{"formula": "LaCeNiPt", "sg": "Amm2", "xc": "r²SCAN", "cell volume (8 atoms) [Å³]": 188.1}
{"formula": "SrYAgTe3", "sg": "Cmcm", "xc": "PET-OMAD-S+D3(BJ) (machine-learned potential)", "unit cell volume (Z = 4) [Å³]": 668.1}
{"formula": "Ni₃RuSi₈", "sg": "No. 221", "xc": "PET-OMat-S (machine-learned potential)", "volume of the unit cell (12 atoms) [Å³]": 165.1, "volume per atom [Å³]": 13.76}
{"formula": "D03 trimanganese silicide", "xc": "r²SCAN", "unit cell volume (Z = 4) [Å³]": 194.6}
{"formula": "Ba2Nb2TeO10", "sg": "Pbca", "xc": "r²SCAN", "unit cell volume [Å³]": 904.2, "number of atoms in the cell": 60}
{"formula": "SrNbF₇", "sg": "No. 11", "xc": "PBEsol", "cell volume [Å³]": 235.4, "number of atoms in the cell": 18, "volume per atom [Å³]": 13.08}
{"formula": "InGa₂AsBi₂", "sg": "No. 8", "xc": "r²SCAN", "conventional cell volume [Å³]": 367.3, "number of atoms in the cell": 12, "volume per atom [Å³]": 30.61}
{"formula": "Ag5IO6", "sg": "R-3c", "xc": "PBEsol", "unit cell volume (hexagonal axes, Z = 6) [Å³]": 961.2}
{"formula": "NiTeO₄", "sg": "No. 113", "xc": "r2SCAN+U", "unit cell volume (Z = 2) [Å³]": 131.3}
{"formula": "Pb3CdS4", "sg": "P-43m", "xc": "AM05", "cell volume V [Å³]": 266.0, "number of atoms in the cell": 8, "volume per atom [Å³]": 33.25}
{"formula": "LaSrMgIn", "sg": "No. 216", "xc": "PBEsol", "volume of the conventional unit cell [Å³]": 498.1, "number of formula units Z": 4}
{"formula": "Ag₉Li", "sg": "No. 47", "xc": "PET-MAD-S 1.6 (machine-learned potential)", "volume of the unit cell (10 atoms) [Å³]": 172.1}
{"formula": "Ag₂CdGeTe₄", "sg": "No. 82", "xc": "HISS", "cell volume [Å³]": 512.9, "number of formula units Z": 2}
{"formula": "Ti₄Ta₃N₈", "sg": "No. 212", "xc": "r²SCAN", "volume of the conventional unit cell (60 atoms) [Å³]": 621.6, "volume per atom [Å³]": 10.36}
{"formula": "Sc₂AlIn", "sg": "No. 225", "xc": "MS2", "unit cell volume [Å³]": 331.1, "number of formula units Z": 4}
{"formula": "MoNb₆In", "sg": "No. 200", "xc": "SevenNet-0 (machine-learned potential)", "cell volume [Å³]": 147.7, "number of formula units Z": 1}
{"formula": "Ta₂W₃Nb₂", "sg": "No. 166", "xc": "PET-MAD-S 1.6 (machine-learned potential)", "cell volume V (hexagonal axes) [Å³]": 358.2, "number of formula units Z": 3}
{"formula": "Bi₂TlO₄F", "sg": "No. 12", "xc": "PBEsol", "unit-cell volume (16 atoms) [Å³]": 231.2}
{"formula": "V6Nb", "sg": "R-3", "xc": "MACE-MPA-0 (machine-learned potential)", "volume of the conventional unit cell (hexagonal axes) [Å³]": 295.7, "number of formula units Z": 3, "volume per atom [Å³]": 14.08}
{"formula": "RuTeSe", "sg": "Pmn21", "xc": "PET-MAD-S 1.6 (machine-learned potential)", "unit cell volume (Z = 2) [Å³]": 124.6}
{"formula": "In₆CPN", "sg": "No. 2", "xc": "r²SCAN", "conventional cell volume (18 atoms) [Å³]": 352.3}
{"formula": "Na₂Mo₂S₃", "sg": "No. 2", "xc": "r²SCAN", "volume of the conventional unit cell (Z = 3) [Å³]": 410.1}
{"formula": "Bi₂Sb₄Te₇Se₂", "sg": "No. 164", "xc": "r2SCAN+D4", "volume of the unit cell [Å³]": 484.2, "number of atoms in the cell": 15, "volume per atom [Å³]": 32.28}
{"formula": "FePdAl₂", "sg": "No. 225", "xc": "r2SCAN+rVV10", "unit-cell volume [Å³]": 210.2, "number of atoms in the cell": 16}